Calculated properties

compound	symmetry	system	theory	remark	result	expt.
monoclinic BiIn3S6	P21/m	electron transport	r2SCAN+SOC	-	Seebeck coefficient at 900 K (doping 1e+18 per cm³) -662 μV/K; Seebeck coefficient at 900 K (doping 1e+19 per cm³) -464 μV/K; Seebeck coefficient at 900 K (doping 1e+20 per cm³) -267 μV/K; Seebeck coefficient at 900 K (doping 1e+21 per cm³) -88 μV/K	-
Bi2WO6	Pca21	-	Boltzmann equation in the hybrid HSE06	-	share of the lattice thermal conductivity that is tunnelling between modes at 300 K by the Boltzmann equation in HSE06 26.20 %; ratio of the best direction's lattice thermal conductivity to the worst's at 300 K by the Boltzmann equation in HSE06 2.10; lattice thermal conductivity in its worst direction at 300 K by the Boltzmann equation in HSE06 1.16 W/(m K); mean width of the phonons, as a share of their frequency, at 300 K by the Boltzmann equation in HSE06 4.14 %; mean lattice thermal conductivity in HSE06 at 300 K 1.93 W/(m K)	-
monoclinic BiSe2	C2/m	electron transport	HSE06+SOC	-	Seebeck coefficient at 900 K (doping 1e+18 per cm³) -269 μV/K; Seebeck coefficient at 900 K (doping 1e+19 per cm³) -379 μV/K; Seebeck coefficient at 900 K (doping 1e+20 per cm³) -220 μV/K; Seebeck coefficient at 900 K (doping 1e+21 per cm³) -79 μV/K	-
hexagonal Ba7I2Cl12	P-6	-	r2SCAN+rVV10	-	volume 31 Å³/atom	-
tetragonal MgGaTiO4	P4122	-	HSE06	-	calculated band gap 2.5 eV	-
Mg2CdZn3O6	P3m1	-	r2SCAN	without LO-TO splitting	top optical phonon 632 cm-1	-
Ir(001) on top of bismite-structured Bi2O3(010)	-	-	r2SCAN+rVV10 with HSE06 band edges	-	electron barrier 1.47 eV	-
Ca3La2Sb3O14	C2/m	-	r2SCAN	-	states at the Fermi level per eV per atom of its element (Ca 3d) 0.044; states at the Fermi level per eV per atom of its element (La 5d) 0.028; states at the Fermi level per eV per atom of its element (La 4f) 0.061; states at the Fermi level per eV per atom of its element (Sb 5s) 0.001; states at the Fermi level per eV per atom of its element (Sb 5p) 0.003; states at the Fermi level per eV per atom of its element (O 2p) 0.42	-
Sc4RhPt2Ag	R-3m	-	r2SCAN	-	interband ε2 (3 eV) 5.5; interband ε2 (5 eV) 11	-
rhombohedral ZnInGaO4	R3m	In-site Ge (Ge_In)	HSE06	-	transition level above valence band (+1/0) 3.00 eV; transition level below conduction band (+1/0) 0.03 eV	-
orthorhombic Ba3Au2In3	Cmcm	-	r2SCAN	-	permittivity at 633 nm (ε1) -0.25; permittivity at 633 nm (ε2) 13	-
Rh2MnGe	P4/mmm	-	r2SCAN	-	interband ε2 (3 eV) 18; interband ε2 (5 eV) 11	-
cubic CuSnSb (110) surface	F-43m	4.6 Å thick film	r2SCAN	-	work function 4.5 eV	-
NZP-type BaZr4(PO4)6	-	Zr-site Al (Al_Zr), 6c lattice site at (0, 0, 0.15) in reduced coordinates	HSE06	further charges may be stable	transition level above valence band (0/-1) 0.88 eV; transition level below conduction band (0/-1) 5.55 eV	-
rhombohedral Li2NiCoF6	R3	-	r2SCAN+U	-	nearest neighbours (Li–F) 1.91 Å; nearest neighbours (Ni–F) 2.00 Å; nearest neighbours (Co–F) 2.01 Å	-
triclinic C10H12Br10S8	P-1	-	r2SCAN+rVV10	-	shear modulus 5.4 GPa; Young's modulus 14.1 GPa; Poisson ratio 0.30; density 2.75 g/cm³; hydrostatic bulk modulus 11.6 GPa; universal anisotropy index 4.1	-
monoclinic La4SnBiTe2	P2/m	-	r2SCAN+rVV10	-	electrons per atom (filled shells, Te 5s) 1.6; band centre from the Fermi level (filled shells, Te 5s) -11.96 eV; electrons per atom (filled shells, Te 5p) 4.5; band centre from the Fermi level (filled shells, Te 5p) -3.72 eV	-
trigonal MgZn7S8	P3m1	-	r2SCAN	-	static permittivity 8	-
monoclinic Cs2NaTiF6	C2/m	-	r2SCAN+U shifted to the HSE06 gap	-	onset of direct absorption at 1 per μm 7.85 eV; calculated onset above band gap 4.61 eV; onset of direct absorption at 10 per μm 8.12 eV; direct absorption at 589 nm 0.00 per μm; efficiency of an ideal solar cell 0.5 μm thick by direct absorption 0.2 %	-
monoclinic SrCF	C2/m	-	PET-MAD-S 1.6 (machine-learned potential)	-	volume 18 Å³/atom	-
tetragonal Ag2BeSnSe4	I-4	neutral Se-site vacancy (V_Se), Se-rich limit	r2SCAN+rVV10	-	defect formation energy 1.7 eV	-
orthorhombic TaO2Br	Cmcm	-	r2SCAN+rVV10	-	energy above hull 0.0 meV/atom; cohesive energy 6.41 eV/atom; density 7.11 g/cm³; formation energy with spin-orbit coupling -2.524 eV/atom	-
tetragonal ZnInGaTe4	I-4	-	r2SCAN+rVV10	-	energy above hull 3 meV/atom; cohesive energy 2.94 eV/atom; density 5.70 g/cm³; formation energy with spin-orbit coupling -0.450 eV/atom	-
monoclinic Sr2HgBiP	P21/m	-	r2SCAN+rVV10	-	nearest neighbours (Hg–P) 2.45 Å; nearest neighbours (Hg–Bi) 2.88 Å; nearest neighbours (Sr–P) 2.93 Å	-
In2(CN2)3	R-3c	N on In's site	r2SCAN with HSE06 band edges	-	unpaired electrons (charge +2) 0.00; unpaired electrons (charge 0) 0.00; unpaired electrons (charge -1) 1; unpaired electrons (charge -2) 0.00	-
orthorhombic LaNi5P2	Immm	-	r2SCAN	-	shear modulus 56.6 GPa; Young's modulus 151 GPa; Poisson ratio 0.34; density 7.59 g/cm³; hydrostatic bulk modulus 154 GPa; universal anisotropy index 2.1	-
CaMo2O2(PO4)2	C2/c	-	r2SCAN+U	-	net moment 0.0 μB/atom	-
orthorhombic AgF2	Pbcn	-	r2SCAN+rVV10	-	energy above hull 47 meV/atom; cohesive energy 2.94 eV/atom; density 6.25 g/cm³	AgF2 (orthorhombic, Pbca): density = 5.942 g/cm³
La3Ir2	R-3	-	r2SCAN	-	electrons per atom (filled shells, La 5d) 2.1; band centre from the Fermi level (filled shells, La 5d) -2.39 eV; electrons per atom (filled shells, La 4f) 0.2; band centre from the Fermi level (filled shells, La 4f) -2.02 eV; electrons per atom (filled shells, Ir 5d) 8.1; band centre from the Fermi level (filled shells, Ir 5d) -2.45 eV	-
monoclinic Ag5BiSe6	C2/m	-	r2SCAN	-	states at the Fermi level per eV per atom of its element (Ag 4d) 0.21; states at the Fermi level per eV per atom of its element (Bi 6s) 0.042; states at the Fermi level per eV per atom of its element (Bi 6p) 0.18; states at the Fermi level per eV per atom of its element (Se 4p) 0.61	-
monoclinic Pd2RhSe6	C2/m	-	r2SCAN+rVV10	-	colour CIELAB (L*) 78; colour CIELAB (a*) 0.00; colour CIELAB (b*) 0.00; colour CIELAB (C*) 0.00	-
TaIrAl	P-62m	-	r2SCAN+rVV10	-	density of states within about 0.2 eV of the Fermi level 0.361 states/eV per atom	-